r²SCAN gives intermetallic SrZn13 [Fm-3c, no. 226] a free-carrier plasma frequency of 3.62 eV, a root mean square (RMS) electron velocity on the Fermi surface of 7.06 ×10⁵ m/s and a ρ_0λ product of 29.3 ×10⁻¹⁶ Ω m².
r²SCAN gives MgAg3Ga2 [Cmmm] a ΔE_f of -0.04 eV atom⁻¹.
r2SCAN+rVV10 predicts that In3BiTe [P21/m] has a bulk elastic modulus of 23 GPa.
r²SCAN gives intermetallic Hf2Pd9Au [P4/mmm, no. 123] a cell volume per atom of 15.8 Å3/atom.
r²SCAN gives the Mössbauer hyperfine parameters of 193Ir in intermetallic Sr3Ir2Ga3 [Cmcm, no. 63] an Ir Mössbauer shift δ (w.r.t. Ir metal) of 1.05 mm/s.
r2SCAN+rVV10 gives copper indium telluride (CuIn5Te8) [P-42m, no. 111] a 3d orbital population per Cu atom (occupied states) of 9.8, an occupied Cu 3d band center relative to the valence band maximum of -1.74 eV, a 5s orbital population per In atom (occupied states) of 1.1, an occupied In 5s band center relative to the valence band maximum of -6.25 eV, a 5p orbital population per In atom (occupied states) of 1.7 and a 5s orbital population per Te atom (occupied states) of 1.7.
r²SCAN gives HoNiGe2 [Cmcm] an absorptive part of the interband relative permittivity at 3 eV of 13 and an absorptive part of the interband relative permittivity at 5 eV of 11.
r2SCAN+D3(BJ) gives Ga8TeSe7 [P3m1, no. 156] (uniaxial strain ∥ [11-20]: +1.5%, transverse dimensions constant) (remark: without LO-TO splitting) a highest-frequency Γ mode without LO–TO splitting of 304 cm-1.
r2SCAN+rVV10 gives C30H32N2 [P-1] a stiffness coefficient c44 of 9.6 GPa, a stiffness coefficient c55 of 5.4 GPa, a stiffness coefficient c66 of 3.7 GPa, a stiffness coefficient c14 of 0.0 GPa, a stiffness coefficient c15 of -0.1 GPa and a stiffness coefficient c16 of 1.6 GPa.
HSE06 + spin-orbit coupling predicts that electron transport in SbB2O4F [P3_2, no. 145] has a peak thermoelectric power factor per relaxation time at 300 K of 8.8 ×10¹⁰ W/(m K² s), a peak thermoelectric power factor per relaxation time at 600 K of 11 ×10¹⁰ W/(m K² s) and a peak thermoelectric power factor per relaxation time at 900 K of 12 ×10¹⁰ W/(m K² s).
r²SCAN gives intermetallic MgY2In [Immm, no. 71] a theoretical E_g of 0.00 eV.
Boltzmann equation in r2SCAN+rVV10 predicts that yttrium platinum selenide (Y7Pt2Se2) [Imm2, no. 44] (remark: without scattering by electrons; metallic, and in good metals electrons carry most of the heat; the lattice part leaves out scattering by electrons, so may be too high) has a κ_L,max/κ_L,min at 300 K (r2SCAN, BTE) of 1.76, a κ_lat along the lowest-conductivity axis (T = 300 K, BTE, r²SCAN) of 1.04 W/m·K and a direction-averaged lattice thermal conductivity κ_L at 300 K from dispersion-corrected r2SCAN of 1.36 W/m·K.
r²SCAN gives intermetallic Nb2VIr9 [P4/mmm, no. 123] a ρλ product along the least favorable axis of 16.4 ×10⁻¹⁶ Ω m².
r2SCAN+U predicts that Ba3FeSbO7 [I4mm] has a principal EFG component V_zz at the Fe site of 4.80 ×10²¹ V/m², a quadrupole asymmetry parameter for iron of 0.00, a principal EFG component V_zz at the Sb site of -22.1 ×10²¹ V/m², a quadrupole asymmetry parameter for antimony of 0.00, a Sb quadrupolar coupling magnitude of 290 MHz and a highest-frequency Sb NQR line of 87.1 MHz.
GGA-PBEsol gives vanadium tungsten oxide (VW3O8) [Immm, no. 71] a N(E) within ~0.4 eV of E_F of 0.391 states/eV per atom, a spin polarization near the Fermi level of 2.15 % and a max. atomic spin moment m_s of 0.851 μB.
GGA-PBEsol gives anatase (TiO2) (ε_biax = -2% in the (001) plane) an E_strained − E_unstrained of 7.882 meV atom⁻¹ and a mean biaxial stress (tension positive) of -5.378 GPa.
r²SCAN gives the (100) surface of RuAs [Pnma] (ending in half a plane of Ru over As) a change in distance of the outermost Ru atoms from the slab midplane on relaxation of -0.18 Å.
r²SCAN predicts that intermetallic MgIrGa2 [Cmcm, no. 63] has a shear modulus of 36.5 GPa, a Young's modulus E of 98.0 GPa, a transverse contraction ratio of 0.34, a density of 8.84 g/cm³, a B of 103 GPa and a universal anisotropy index A^U of 3.0.
r²SCAN gives the (210) surface of Ta3Ge [P42/n] (remark: perhaps lowered by a distortion) a surface energy γ of 2.52 J/m².
r²SCAN gives a dilute Sn solute in ZrNiBi [F-43m] (remark: it replaces Bi; with a chemical potential of -0.38 eV for the replaced atom) a dissolution energy from the elemental solute of -1.70 eV.
HSE gives nickel cobalt palladium sulfide (NiCoPdS4) [Imma, no. 74] a theoretical E_g of 0.00 eV.
DFT-LDA gives Ag2PdO2 [Immm] (+2% biaxial strain in the (010) plane, other dimensions held) a minimum optical phonon frequency ω_min at the Γ point (imaginary modes negative) of 17.20 cm-1.
r²SCAN gives calcium copper arsenide (CaCuAs) [P4/nmm, no. 129] a cell volume per atom of 19.3 Å3/atom.
r²SCAN predicts that the intermetallic Hf2MnCo(1 0 0) surface [P4/mmm, no. 123] (terminated by MnCo over 2 Hf) has an electron work function of 3.89 eV.